Computed values

C7H4O3Pb (P21/c) by r2SCAN+rVV10 → field gradient Vzz (Pb) -22.5 ×10²¹ V/m², field gradient's asymmetry (Pb) 0.56